Calculated properties

| formula | symmetry | method | result |
|---|---|---|---|
| NaCaTeI | #160 | PET-OMAD-S (machine-learned potential) | volume of the conventional unit cell (hexagonal axes, Z = 3) 395.0 Å³ |
| Tl4SnO4 | I41/a | r2SCAN | volume of the unit cell (36 atoms) 906.1 Å³ |
| Sr7CaP4 | #160 | rev-vdW-DF2 | conventional cell volume (hexagonal axes) 1462 Å³; number of formula units Z 3 |
| Hf2In2N | #166 | PBEsol | unit cell volume (hexagonal axes) 273.8 Å³; number of atoms in the cell 15 |
| Mg5S4Se | #12 | HSE06 | unit cell volume 361.8 Å³; number of atoms in the cell 20 |
| Ba4SnPbO8 | P2/m | PBE | cell volume V 250.0 Å³; number of formula units Z 1 |
| LuNi4Sn | #216 | HSE06 | cell volume (24 atoms) 334.4 Å³ |
| Fe2Co3Pt7Ni2 | P4mm | PBEsol | cell volume 182.4 Å³; number of atoms in the cell 14 |
| Pd4Au3 | #12 | r2SCAN | volume of the unit cell (Z = 2) 224.1 Å³ |
| PbTi2SnO6 | #123 | PBEsol | volume of the conventional unit cell 119.5 Å³; number of formula units Z 1 |
| NiGeF6 | #148 | r²SCAN+U | unit cell volume (hexagonal axes, Z = 3) 276.0 Å³; volume per atom 11.50 Å³ |
| Sc3Pb | #221 | revTPSS | cell volume 92.34 Å³; number of atoms in the cell 4 |
| BaCdSn2O6 | #155 | r2SCAN | unit cell volume (hexagonal axes, 30 atoms) 400.0 Å³ |
| Mn4Fe2Ga3 | I4/mmm | r2SCAN | conventional cell volume 246.8 Å³; number of formula units Z 2 |
| disodium selenide | #139 | SevenNet-l3i5+D3(BJ) (machine-learned potential) | volume of the unit cell (Z = 2) 151.2 Å³ |
| Ti4MoBC4 | #87 | r2SCAN | conventional cell volume (20 atoms) 206.0 Å³; volume per atom 10.30 Å³ |
| Ba4GaSbO8 | #65 | r2SCAN | volume of the unit cell (Z = 2) 441.6 Å³ |
| PtPb | P63/mmc | SevenNet-0 (machine-learned potential) | volume of the conventional unit cell (4 atoms) 92.21 Å³ |
| Mo3Rh2Pt | #187 | LDA | unit-cell volume (6 atoms) 85.81 Å³ |
| cubic ruthenium(VIII) oxide | - | rev-vdW-DF2 | volume of the unit cell (40 atoms) 611.3 Å³ |
| cubic SrZrO3 | Pm-3m | SCAN | unit cell volume (5 atoms) 70.61 Å³ |
| aluminium arsenide | - | PBEsol | cell volume (Z = 4) 183.2 Å³ |
| Ca2LaTaN4 | #119 | MACE-MPA-0 (machine-learned potential) | unit cell volume (16 atoms) 231.8 Å³; volume per atom 14.48 Å³ |
| Y11Fe4In9 | #65 | r2SCAN | volume of the conventional unit cell 1160 Å³; number of atoms in the cell 48 |
| MgPb4Te4Se | #12 | LC-ωPBE+SOC | unit cell volume 618.7 Å³; number of atoms in the cell 20 |
| Ba3Mg3CuAu2 | #189 | r2SCAN | unit cell volume 263.7 Å³; number of formula units Z 1 |
| Mo4Mn5CrFe2 | #12 | PBEsol | unit cell volume 287.1 Å³; number of formula units Z 2 |
| GeP2 | Pmc21 | r²SCAN+rVV10 | unit-cell volume 268.1 Å³; number of atoms in the cell 12 |
| Re2O7 | P212121 | r2SCAN | conventional cell volume 1059 Å³; number of formula units Z 8; volume per atom 14.71 Å³ |
| KNa7O4 | Imm2 | HSE06 | cell volume (24 atoms) 419.7 Å³; volume per atom 17.49 Å³ |
| vysotskite (palladium(II) sulfide) | - | PBE0 | volume of the unit cell (16 atoms) 275.5 Å³; volume per atom 17.22 Å³ |
| MnCoNiF6 | P42nm | PBE+U | unit cell volume 223.0 Å³; number of formula units Z 2 |